Calculated properties

| formula | symmetry | case | theory | remark | result |
|---|---|---|---|---|---|
| zinc gallium selenide (Zn3Ga2Se6) | R3 | T = 300 K | DFT (r2SCAN) | - | cubic forces at classical thermal displacements percent of harmonic 19; four phonon percent of heat carrying phonons scattering 8; tunnelling percent of conductivity 2 |
| TiFe2Co3 | Cmmm | - | DFT (r2SCAN) | - | resistivity times mean free path along worst axis 21.3 ×10⁻¹⁶ Ω m²; spin polarisation of current 42 % |
| C10H10Cl2CoN2O2 | C2/c | - | r²SCAN+rVV10 | - | energy above hull 202 meV/atom; cohesive energy 4.89 eV/atom; density 1.83 g/cm³ |
| CaPtInSn | Cmc21 | - | DFT (r2SCAN) | - | elastic constant (C11) 138 GPa; elastic constant (C12) 45.6 GPa; elastic constant (C13) 77.9 GPa; elastic constant (C22) 121 GPa; elastic constant (C23) 42.8 GPa; elastic constant (C33) 106 GPa |
| wolframite-type MnReO4 | P2/c | - | r²SCAN+U | - | energy above hull 5 meV/atom; density 7.39 g/cm³; formation energy with spin-orbit coupling -1.921 eV/atom |
| ordered Ba0.25Ca0.75O | P63/mmc | - | DFT (PBEsol) | - | mean electronic relative permittivity 4.272; long-wavelength refractive index (mean over directions) 2.067 |
| Ni(001)/InTaO4(010) stack | - | - | r²SCAN+rVV10 with HSE06 band edges | - | electron barrier 2.04 eV |
| cesium cadmium thallium germanide (Cs6CdTl6Ge6) | R-3 | - | DFT (PBEsol) | - | energy of formation -0.12 eV/atom |
| indium gallium germanide (InGa2Ge2) | I4/mmm | - | DFT (r2SCAN) | - | nearest neighbours (Ge–Ge) 2.49 Å; nearest neighbours (Ga–Ge) 2.63 Å; nearest neighbours (In–Ga) 3.40 Å |
| intermetallic Ca4Ir3 | C2/c | - | DFT (r2SCAN) | - | plasma frequency 2.17 eV; rms Fermi velocity 3.01 ×10⁵ m/s; resistivity times mean free path 34.3 ×10⁻¹⁶ Ω m²; lowest plasma frequency 1.80 eV; highest plasma frequency 2.60 eV; resistivity times mean free path along best axis 24.0 ×10⁻¹⁶ Ω m² |
| elpasolite Cs2NaCeCl6 | - | Ba incorporated on the Cs sublattice, on 1 of 8 sublattice sites | hybrid DFT (HSE06) | - | theoretical gap between filled and empty levels 0.218 eV; net spin moment of the cell 5 μB; largest spin moment on one atom 1.070 μB |
| cobalt scandium oxide (CoSc3O6) | R-3 | - | evGW0 from r²SCAN | - | least direct gap by evGW0 3.84 eV |
| lithium barium arsenide (LiBaAs) | P-6m2 | K incorporated on the Ba sublattice | hybrid DFT (HSE06) | - | transition level above valence band (0/-1) 0.01 eV; transition level below conduction band (0/-1) 1.21 eV |
| LiBa2AlS4 | P21/m | holes | r²SCAN with spin–orbit coupling | - | Seebeck coefficient at 900 K (doping 1e+18 per cm³) 712 μV/K; Seebeck coefficient at 900 K (doping 1e+19 per cm³) 513 μV/K; Seebeck coefficient at 900 K (doping 1e+20 per cm³) 317 μV/K; Seebeck coefficient at 900 K (doping 1e+21 per cm³) 136 μV/K |
| potassium magnesium oxide (K2MgO2) | Ibam | - | r²SCAN with spin–orbit coupling | - | valence spin splitting 0.00 meV; valence spin splitting coefficient α 0.00 eV Å; conduction spin splitting 0.00 meV; conduction spin splitting coefficient α 0.00 eV Å |
| thallium copper palladium fluoride (Tl2CuPdF6) | I4/mmm | - | DFT (r2SCAN) | - | distance to the next valence band of its spin 0.32 eV |
| Ca3Ni8Pt | R-3m | - | DFT (r2SCAN) | - | shear modulus 55.1 GPa; Young's modulus 144 GPa; Poisson ratio 0.30; density 7.42 g/cm³; hydrostatic bulk modulus 122 GPa; universal anisotropy index 0.29 |
| yttrium ruthenium phosphide (YRu6P4) | P-6m2 | - | MS2 | doubtful: the average over energy may be far from the value at the Fermi level itself, and can even change the other way | density of states within about 0.4 eV of the Fermi level 0.424 states/eV per atom |
| cesium silver oxide (Cs6Ag2O) | P63mc | - | DFT (r2SCAN) | - | volume 49.9 Å³/atom |
| C3H10CuO8 | P-1 | - | hybrid DFT (HSE06) | - | theoretical least direct gap 4.43 eV |
| C8H8Cu2N8 | P21/c | (011) surface, ending in N over N2H, from the bulk band edges | hybrid DFT (HSE06) | - | surface ionization energy 6.56 eV |
| maricite-type AgMgVO4 | - | (100) facet, terminated by O over V, Ag and 3 O | DFT (r2SCAN) | - | tensile surface stress averaged over directions 0.2 N/m |
| intermetallic ZrNi9Zn2 | P4/mmm | - | DFT (r2SCAN) | - | electrons per atom (filled shells, Zr 4d) 3.3; band centre from the Fermi level (filled shells, Zr 4d) -3.04 eV; electrons per atom (filled shells, Ni 3d) 8.9; band centre from the Fermi level (filled shells, Ni 3d) -1.87 eV; electrons per atom (filled shells, Zn 3d) 10; band centre from the Fermi level (filled shells, Zn 3d) -7.17 eV |
| Gd2CoSiI2 | P3m1 | - | r²SCAN+rVV10 | - | plasma frequency 2.06 eV; rms Fermi velocity 3.93 ×10⁵ m/s; resistivity times mean free path 49.3 ×10⁻¹⁶ Ω m²; lowest plasma frequency 0.09 eV; highest plasma frequency 2.52 eV; resistivity times mean free path along best axis 32.9 ×10⁻¹⁶ Ω m² |
| Sc2NiAs | Amm2 | -3% biaxial strain in the (001) plane | DFT (r2SCAN) | - | volume 17.0 Å³/atom |
| InAl5Se5S | Cm | - | DFT-LDA | doubtful | mean electron mass 0.43 m_e |
| NaY3SiS7 | P63 | (10-10) surface, ending in half a plane of Na over S, from the bulk band edges | DFT (r2SCAN) | - | surface ionization energy 4.30 eV |
| Sc3Sb2S | P-3m1 | neutral Sb vacancy, 24-atom simulation cell, with respect to the elemental phases | hybrid DFT (HSE06) | doubtful: it includes the strain energy of another functional's geometry | defect formation energy 3.14 eV |
| beryllium tin phosphide (BeSnP2) | I-42d | - | r²SCAN with spin–orbit coupling | - | undoped Seebeck coefficient with scattering by density of states (600 K) -112 μV/K; undoped Seebeck coefficient with scattering by density of states (900 K) -97 μV/K |
| intermetallic SrPdAuGa2 | P4/nmm | - | DFT (r2SCAN) | - | field gradient Vzz (Sr) 0.81 ×10²¹ V/m²; field gradient's asymmetry (Sr) 0.00; quadrupole coupling size (Sr) 6.00 MHz; highest NQR line (Sr) 1.00 MHz; field gradient Vzz (Pd) 8.26 ×10²¹ V/m²; field gradient's asymmetry (Pd) 0.00 |
| intermetallic Ag2Au3 | P4/m | - | DFT (r2SCAN) | - | states at the Fermi level 0.25 per eV per atom |
| Ti2VCo | Fm-3m | - | DFT (r2SCAN) | - | nearest neighbours (Ti–Co) 2.65 Å; nearest neighbours (Ti–V) 2.65 Å |